When the (100) surface of SrMg2InSn (space group I4mm) (11.7 Å film) is calculated with HSE06 (remark: doubtful: the k-mesh, or the interpolation on it, may be too coarse), the E_vac − EF is 3.58 eV.